Computed values

Fm-3m Cu(100) on I41/a BaWO4(001) by r2SCAN+rVV10 (remark: this method failed a lab check: work of separation) → interface separation energy 0.71 J m⁻²
Zn(0001) on Si2N2O(110) (sinoite structure) by r2SCAN+rVV10 (remark: this method failed its lab check) → work of interfacial separation per unit area 1.11 J m⁻², adhesion work (no more than twice the surface energy of the metal) 1.11 J m⁻², Young contact angle θ$_{Y}$ 23 degrees
cubic YN(100) grown on rhombohedral Ga$_{2}$O$_{3}$(10-11) by r2SCAN+rVV10 → interface separation energy 1.65 J m⁻², shortest film–substrate distance 1.93 angstrom, dipole potential step across the interface -1.95 eV
Pmc21 ScAlN2(100) [wurtzite (11-20)] on P63mc AlN(10-10) by r2SCAN+rVV10 → interface separation energy 2.05 J m⁻², shortest film–substrate distance 1.87 angstrom, dipole potential step across the interface -0.713 eV
cubic LiCl(100) grown on cubic Ca$_{3}$BiN(100) by r2SCAN+rVV10 → interface separation energy 0.629 J m⁻², shortest film–substrate distance 1.93 angstrom, dipole potential step across the interface 0.574 eV
hexagonal TaB$_{2}$(10-11) grown on TiO$_{2}$(100) [P4$_{2}$/mnm] by r2SCAN+rVV10 (remark: this method failed a lab check: work of separation) → interface separation energy 1.18 J m⁻²
Pnma NiGe(001) on I4/mmm NbGa3(112) by r2SCAN+rVV10 → interface separation energy 2.47 J m⁻², shortest film–substrate distance 2.44 angstrom, Φ(film) − Φ(substrate) 0.26 eV
hexagonal YGa$_{2}$(0001) grown on tetragonal ZrSiSe(001) by r2SCAN+rVV10 → interface separation energy 2.07 J m⁻², shortest film–substrate distance 2.83 angstrom, Φ(film) − Φ(substrate) -1.17 eV
R-3m Bi(01-12) on Pm-3m Ti3AlN(100) by r2SCAN+rVV10 → interface separation energy 1.70 J m⁻², shortest film–substrate distance 2.93 angstrom, Φ(film) − Φ(substrate) -0.13 eV
monoclinic TaTe$_{2}$(20-1) grown on rock-salt PaN(110) by r2SCAN+rVV10 → interface separation energy 1.55 J m⁻², shortest film–substrate distance 3.17 angstrom, Φ(film) − Φ(substrate) 2.00 eV
hexagonal NbSe$_{2}$(0001) grown on hexagonal CdS(10-10) by r2SCAN+rVV10 (remark: this method failed a lab check: work of separation) → interface separation energy 0.322 J m⁻²
orthorhombic SrSn(010) grown on bcc V(110) by r2SCAN+rVV10 → interface separation energy 1.60 J m⁻², shortest film–substrate distance 2.89 angstrom, Φ(film) − Φ(substrate) -2.79 eV
β-K$_{2}$SO$_{4}$(010) grown on cubic InP(110) by r2SCAN+rVV10 → interface separation energy 0.53 J m⁻², shortest film–substrate distance 2.27 angstrom, dipole potential step across the interface -1.27 eV
tetragonal WSi$_{2}$(001) grown on cubic TiN(100) by r2SCAN+rVV10 → interface separation energy 1.65 J m⁻², shortest film–substrate distance 1.83 angstrom, Φ(film) − Φ(substrate) 1.85 eV
tetragonal InGaP$_{2}$(100) [zincblende (110)] grown on cubic HfO$_{2}$(110) by r2SCAN+rVV10 → interface separation energy 0.959 J m⁻², shortest film–substrate distance 1.81 angstrom, dipole potential step across the interface 2.41 eV
Pm-3m FeNi3(111) on P41212 TeO2(101) by r2SCAN+rVV10 (remark: this method failed a lab check: work of separation) → interface separation energy 1.48 J m⁻²
hexagonal Ru(0001) grown on cubic NaF(100) by r2SCAN+rVV10 (remark: this method failed a lab check: work of separation) → interface separation energy 0.415 J m⁻²
Al-terminated 211 MAX-structured V$_{2}$AlC(0001) covered by AgMg(110) by r2SCAN+rVV10 → work of interfacial separation per unit area 2.36 J m⁻², adhesion work (no more than twice the surface energy of the metal) 2.18 J m⁻², Young contact angle θ$_{Y}$ 0 degrees, interfacial separation 2.30 angstrom
I4/mcm CsN3(100) on P63/mmc MoS2(0001) by r2SCAN+rVV10 → interface separation energy 0.241 J m⁻², shortest film–substrate distance 2.96 angstrom, dipole potential step across the interface -0.188 eV
fcc Pt(100) grown on CsCl-type NdHg(100), coincidence cell 4 by r2SCAN+rVV10 → interface separation energy 4.73 J m⁻², shortest film–substrate distance 2.66 angstrom, Φ(film) − Φ(substrate) 2.61 eV
F-43m CdS(110) on Pmc21 ScAlN2(010) [wurtzite (10-10)] by r2SCAN+rVV10 → interface separation energy 1.46 J m⁻², shortest film–substrate distance 2.16 angstrom, dipole potential step across the interface 1.87 eV
hexagonal AuSn(10-10) grown on orthorhombic InGaN$_{2}$(010) [wurtzite (10-10)] by r2SCAN+rVV10 (remark: this method failed a lab check: work of separation) → interface separation energy 1.82 J m⁻²
fcc Pt(111) grown on hexagonal perovskite Ba$_{5}$Ta$_{4}$O$_{15}$(0001), coincidence cell 2 by r2SCAN+rVV10 (remark: this method failed a lab check: work of separation) → interface separation energy 0.645 J m⁻²
Pm-3m CsCl(100) on Fd-3m Si(100) by r2SCAN+rVV10 → interface separation energy 0.553 J m⁻², shortest film–substrate distance 2.21 angstrom, dipole potential step across the interface -0.641 eV